First-principles data

With r2SCAN, we obtain for CdSnSiO₅ in C2/c (-0.8% uniaxial strain along [001]) an a of 6.746 Å, a unit-cell parameter b of 8.733 Å, a c of 7.212 Å, a ρ_calc of 5.806 g/cm3, a mean nearest-neighbour distance of 1.784 Å and a shortest Cd–neighbor distance in the first coordination shell of 2.138 Å.
With r2SCAN, we obtain for Zr₃Au₂In in P4/mmm a shear modulus of 39.6 GPa, a Young's modulus of elasticity of 107 GPa, a transverse contraction ratio of 0.34, a ρ_calc of 10.6 g/cm3 and a bulk modulus (K) of 111 GPa.
With HSE06, we obtain for Cu2GaAlSe4 in I-42m an ε∞ of 7.00, a n of 2.65, a birefringence magnitude of 0.055, a below-bandgap Fresnel reflectance of 0.204 and an electronic polarizability volume of 27.6 Å³ per formula unit. Measurements on CuAl0.5Ga0.5Se2 (alloy, I-42d) find an electronic permittivity of 5.44 (single crystal, along c, from reflectivity at 3000-4000 cm-1, infrared reflectivity).
With r2SCAN, we obtain for Sr₂CePaN₄ in P2/m a DOS at the Fermi level (SOC included) of 0.40 per eV per atom.
Calculations on Na₃Sr₂CaSb₂Bi in Amm2 with GW (G0W0@r2SCAN) yield a calculated largest energy gap near the Fermi level of 1.468 eV and a calculated energy separation between the highest filled and lowest empty states of 1.468 eV.
Calculations on Zn₈GaAl₆ in P-3 with r2SCAN yield a Zn-3d N(EF) per eV per Zn atom of 0.013, a Ga-4s N(EF) per eV per Ga atom of 0.11, a Ga-4p N(EF) per eV per Ga atom of 0.31 and an Al-3p N(EF) per eV per Al atom of 0.28.
With r2SCAN shifted to the HSE06 gap, we obtain for Cd₂GaSbO₆ in R3 a refractive index at 589 nm (E ⊥ c) of 2.09 and a refractive index for 589 nm light polarised parallel to the c-axis of 2.06.
With PBEsol, we obtain for Sr₂CoZnO₂Se₂ in P3m1 (remark: not the ground state) a magnetic moment per atom of 0.37 μB/atom.
Calculations on MgNb2Rh2 in P4/mbm with r2SCAN yield a Nb-4d N(EF) per eV per Nb atom of 1.01 and a Rh-4d N(EF) per eV per Rh atom of 0.43.
With r2SCAN+rVV10 shifted to the HSE06 gap, we obtain for KMgScCl₆ in P-31c a direct absorption edge (α = 1 μm⁻¹) of 5.80 eV, a calculated absorption onset relative to the band gap of 0.04 eV, a direct absorption edge (α = 10 μm⁻¹) of 5.83 eV, a direct contribution to the absorption coefficient at 589 nm of 0.00 per μm and a limiting efficiency of a 0.5-micrometre-thick solar cell based on the direct absorption spectrum of 0.0 %.
With r2SCAN, we obtain for KLiCeO3 in P21/m an electron density-of-states effective mass of 20 m₀, a conduction band effective density of states Nc at 300 K of 2.2e+21 per cm³, an energy difference between the first and second conduction bands of 0.05 eV, an effective hole mass of 7.3 m₀, a density-of-states mass md* for holes of 14 m₀ and an effective density of states at the valence band edge at 300 K of 1.3e+21 per cm³.
With PBEsol, we obtain for CaFeAs₂ in P2₁/m a magnetic moment per atom of 0.00 μB/atom.
With HSE06 + spin-orbit coupling, we obtain for electrons in the conduction band of Rb₂AgNbS₄ in Fddd a Seebeck coefficient at 300 K and a carrier concentration of 1e+18 cm⁻³ of -709 uV/K, a Seebeck coefficient at 300 K and a carrier concentration of 1e+19 cm⁻³ of -511 uV/K, a Seebeck coefficient at 300 K and a carrier concentration of 1e+20 cm⁻³ of -314 uV/K and a Seebeck coefficient at 300 K and a carrier concentration of 1e+21 cm⁻³ of -120 uV/K.
With r2SCAN shifted to the HSE06 gap, we obtain for NaPb₂IO₆ in P2₁/c a refractive index at 589 nm nearly parallel to a* of 2.15, a refractive index at 589 nm at 7° to the c axis of 2.16 and an index of refraction for b-polarized light (589 nm) of 2.18.
Calculations on a silicon-for-arsenic substitution (Si_As) in InAsS₄ in I-4 with r2SCAN+rVV10 with HSE06 band edges yield an emission FWHM at 300 K for electron capture in charge state 0 of 0.48 eV.
Calculations on the (110) surface plane of DyZn₁₂ in I4/mmm (terminated by 2 Zn, with 2 Zn and DyZn₂ beneath) with r2SCAN yield a work function Φ of 4.38 eV.
Calculations on Pd₂AuGa in Fmmm with r2SCAN yield a reflectance at 450 nm of 57 %, a reflectance at 550 nm of 61 %, a reflectance at 633 nm of 63 % and a reflectance at 650 nm of 63 %.
With r2SCAN, we obtain for Pd2SeS in P42 a compression modulus of 112 GPa.
Calculations on BaMnS3 in P63/mmc with r2SCAN (remark: elastically unstable) yield a ρ_calc of 4.29 g/cm3.
Calculations on an arsenic-for-gallium substitution (As_Ga) in Sr₅Ga₆O₁₄ in P2₁/c with r2SCAN, against HSE06's band edges yield a donor ionisation energy (EC − ED) of 1.78 eV and a depth of the deepest CTL from the closest band edge of 1.78 eV.
Calculations on Mg₂AgInS₄ in I-42m with HSE06 (remark: doubtful: it includes the strain energy of another functional's geometry) yield a formation energy of -1.05 eV atom⁻¹.
With Boltzmann equation in r2SCAN+rVV10, we obtain for Cu2BeSiTe4 in I-4 (temperature: 300) a r2SCAN BTE lattice thermal conductivity at 300 K, averaged over x, y and z of 12.59 W m⁻¹ K⁻¹, a minimum over directions of the lattice thermal conductivity κl at 300 K from r2SCAN Boltzmann transport of 12.20 W m⁻¹ K⁻¹, a κL,max/κL,min at 300 K (r2SCAN, BTE) of 1.05, an average frequency-normalised phonon linewidth at 300 K (Boltzmann transport, r2SCAN) of 0.90 % and a proportion of κL due to wave-like phonon tunnelling at 300 K (Boltzmann equation, r2SCAN) of 0.00 %.
Calculations on ordered NaIn₀.₅Ga₀.₅Te₂ in I-4 with PBEsol yield a frequency of the lowest Γ-point optical mode (negative values denote imaginary frequencies) of 28.29 1/cm, an average high-frequency dielectric constant of 6.666 and a directionally averaged long-wavelength refractive index of 2.582.
With r2SCAN+U+rVV10, we obtain for VI₂Br in Amm2 a maximum integrated spin magnetization within an atomic sphere of 1.85 μ_B.
With r2SCAN, we obtain for Tb₂Co₇B₃ in P6/mmm (remark: 4f moments left out) a d ln μ/d ln V of the magnetic moment μ of 1.15 and a bulk modulus (K) of 191 GPa.
Calculations on Ruddlesden-Popper Sr₃Fe₂O₇ (j: 1.0, double counting: following, bands: r2scan, kelvin: 600) with r2SCAN+DMFT at 600 K with J = 1 eV yield a magnetic-ion PDOS normalized to the total DOS at the poorer DMFT gap edge (0 when the gap is absent or determined by a wide band) of 0.00 %.
With r2SCAN, we obtain for Ba2SrO3 in Immm an RMS atomic displacement (Ba, a axis, 298 K) of 0.093 Å, a root-mean-square displacement of barium atoms along b at 298 K of 0.091 Å, a 298 K rms displacement ⟨u_c²⟩^(1/2) of barium atoms of 0.094 Å, an RMS atomic displacement (Sr, a axis, 298 K) of 0.087 Å, a root-mean-square displacement of strontium atoms along b at 298 K of 0.099 Å and a 298 K rms displacement ⟨u_c²⟩^(1/2) of strontium atoms of 0.085 Å.
With HSE06, we obtain for a copper vacancy (V_Cu) in ordered CuGaSe₀.₅S₁.₅ in C2 an acceptor ionization energy (0/-) of 0.07 eV and a (0/-) acceptor level below the conduction band of 1.86 eV.
Calculations on Y₄TiO₄Se₄ in C2/m with r2SCAN + spin-orbit coupling (remark: The undoped crystal's own electrons and holes change the coefficient by 10 μV/K or more up to 10¹⁸ per cm³ at 600 K and up to 10²⁰ at 900 K, and the second set's often at heavier doping and lower temperature too. Those values, of which some even have their sign reversed, hang on the gap, and on giving electrons and holes the same relaxation time. r2SCAN usually makes a gap too narrow. HSE06 gives these bands a gap of 1.18 eV) yield a S (undoped, third-best conducting axis, 900 K) of 406 uV/K.
Calculations on Ni4Pt3 in I4/mmm with r2SCAN yield an unscreened free-carrier plasma energy ħω_p of 6.46 eV, a smallest eigenvalue of the unscreened plasma frequency tensor of 5.40 eV, a plasmonic quality factor −ε1/ε2 at 633 nm of 0.89, a solar energy absorption of an opaque layer of 25 %, a visible light transmission (VLT) through a 10 nm film of 22 % and a spectral width of the hyperbolic regime of 0.00 eV.
With r2SCAN, we obtain for a randomly substituted solid solution of GeₓZr₁₋ₓO₂ (x = 0.929) in P4₂/mnm a mixing enthalpy ΔH_mix of 27.9 meV atom⁻¹, an enthalpic interaction parameter of 1.260 eV per shared site, a ρ_calc of 6.13 g/cm3 and a relative volume of mixing ΔV_mix/V_Vegard of 0.3 %.
Calculations on ZB GaAs with r2SCAN+rVV10 yield a formation energy of -0.44 eV atom⁻¹. In the lab, GaAs (F-43m) shows a formation enthalpy of -74 kJ/mol, or -0.383 eV/atom (zincblende).